First-principles data

We ran r2SCAN+rVV10 shifted to the HSE06 gap on Rb4AuOBr (I4mm, tetragonal) and found that its long-wavelength refractive index is 1.81, its high-frequency dielectric constant ε∞ is 3.29, its real part of the complex refractive index at 589 nm is 1.91, its zero-frequency electronic birefringence Δn(0) is 0.066, its 589 nm birefringence is 0.263 and its absorption threshold for vertical transitions at α = 1 μm⁻¹ is 1.63 eV.
We ran DFT-r2SCAN on Nb4Fe4Si7 (I4/mmm, tetragonal) and found that its volume per atom is 13.2 A^3/atom.
We ran r2SCAN+rVV10 on monolayer MoSi2N4 on Zn(10-10) and found that its vacuum-level shift ΔE_vac upon sheet adsorption is -0.331 eV.
When Ba4Mn3TiO12 (R-3m, rhombohedral) is calculated with r2SCAN+U, the Ba 5p orbital occupancy per atom is 5.9, the band center ε_5p − E_VBM of occupied Ba states is -10.29 eV, the Mn 3d orbital occupancy per atom is 4.8, the band center ε_3d − E_VBM of occupied Mn states is -3.69 eV, the Ti 3d orbital occupancy per atom is 2.0 and the band center ε_3d − E_VBM of occupied Ti states is -2.97 eV.
When Tl2Te3 (C2/c, monoclinic) is calculated with r2SCAN+rVV10, the centroid of the Tl-projected phonon DOS is 37 cm^-1 and the centroid of the Te-projected phonon DOS is 82 cm^-1.
We ran DFT-HSE06 on Mg2Cr2O7 (C2/m, monoclinic) and found that its theoretical band-gap energy is 0.99 eV.
We ran r2SCAN+rVV10 on TlZnInCl6 (P312) and found that its magnitude of e²qQ/h at the Cl site is 20.8 MHz and its highest Cl NQR frequency is 11.1 MHz.
When a film of calcium(111) on SrIn2P2(0001) is calculated with r2SCAN+rVV10, the shortest nearest-neighbor distance across the interface is 3.24 Å and the potential step due to the interface dipole is -1.26 eV.
When BaPt2Si (P63/mmc, hexagonal) is calculated with DFT-PBEsol, the bulk modulus B is 88 GPa.
We ran r2SCAN+U on ZnCoP2O7 (P-1, triclinic) and found that its critical temperature for antiferromagnetic order is 7.2 K, its TMF is 11 K, its Weiss temperature θW is -4.3 K, its width of the magnon spectrum is 2.6 meV, its highest magnon speed is 0.91 km s⁻¹ and its slowest spin-wave velocity vsw is 0.37 km s⁻¹.
When HfTiNi (Cmcm, orthorhombic) is calculated with DFT-r2SCAN, the ΔHf is -0.25 eV atom⁻¹.
We ran HISS on LaPtAs (P63/mmc, hexagonal) and found that its average DOS within approximately ±0.4 eV of the Fermi level is 0.208 states/eV per atom.
We ran r2SCAN + SOC on PdSnS3 (C2/m, monoclinic) (remark: The undoped crystal's own electrons and holes change the coefficient by 10 μV/K or more up to 10¹⁸ per cm³ at 900 K, and the second set's often at heavier doping and lower temperature too. Those values hang on the gap, and on giving electrons and holes the same relaxation time. r2SCAN usually makes a gap too narrow. HSE06 gives these bands a gap of 1.97 eV) and found that its intrinsic conductivity per unit relaxation time (σ/τ) at T = 600 K is 8.6e-05 ×10¹⁸ per Ω m s and its intrinsic conductivity per unit relaxation time (σ/τ) at T = 900 K is 0.0065 ×10¹⁸ per Ω m s.
We ran vdW-DF3-opt2 on CsRb2Na3As2 (R-3m) and found that its ΔHf is -0.37 eV atom⁻¹.
We ran DFT-r2SCAN on Ag2InGeS4 (I-4, tetragonal) and found that its EF-referenced center of mass of the occupied Ge 4s partial DOS is -8.86 eV, its Ge 4p orbital occupancy per atom is 1.9, its S 3p orbital occupancy per atom is 4.7 and its EF-referenced center of mass of the occupied S 3p partial DOS is -4.33 eV.
We ran PET-OMAD-S (machine-learned potential) on Y3NbO7 (Cmcm, orthorhombic) (ε_biax = +2.4% in the (001) plane, all other strains zero) and found that its strain energy per atom is 14.47 meV atom⁻¹ and its avg. in-plane stress (+ = tension) is 7.065 GPa.
We ran r2SCAN+U+rVV10 shifted to the HSE06 gap on Fe2SnBr6Cl2 (P-3, trigonal) and found that its n(E ⊥ c) at 589 nm is 2.65 and its refractive index along the c axis at 589 nm is 2.44.
We ran SevenNet-l3i5 (machine-learned potential) on Th4N2Bi2SO (C222, orthorhombic) ((100) in-plane biaxial strain of +0.5%) and found that its strain energy per atom is 0.524 meV atom⁻¹ and its avg. in-plane stress (+ = tension) is 0.722 GPa.
When Hf2ReCo3 (P63/mmc, hexagonal) is calculated with DFT-r2SCAN, the net magnetic moment μ is 0.00 μB per atom.
When SrVSeO6 (P-31c, trigonal) is calculated with r2SCAN shifted to the HSE06 gap, the absorption threshold for vertical transitions at α = 1 μm⁻¹ is 2.99 eV, the theoretical energy difference ΔE (absorption onset minus band gap) is 0.04 eV, the absorption threshold for vertical transitions at α = 10 μm⁻¹ is 3.06 eV, the α at 589 nm (direct transitions only) is 0.00 per μm and the ideal solar cell efficiency η (thickness L = 0.5 μm, direct absorption) is 4.6 %.
When rhombohedral perovskite CsGeI3 is calculated with r2SCAN+rVV10, the band-gap shift per unit pressure is -381 meV/GPa, the theoretical band gap volume deformation potential is 5.16 eV, the theoretical derivative of the smallest direct gap with respect to ln V is 5.16 eV and the K is 13.5 GPa.
We ran r2SCAN+rVV10 on chalcopyrite CuGaTe2 and found that its band center ε_5s − E_VBM of occupied Te states is -11.91 eV, its Te 5p orbital occupancy per atom is 4.4 and its band center ε_5p − E_VBM of occupied Te states is -3.45 eV.
When PdAgO2 (Pmmm, orthorhombic) ((001) in-plane biaxial strain of +2%) is calculated with DFT-HSE06, the lowest zone-center optical phonon frequency (negative if imaginary) is 124.3 cm^-1.
When Cs4Fe5Ge4Si3O24 (P-1, triclinic) is calculated with r2SCAN+U, the crystallographic density Dx is 3.75 g/cm3.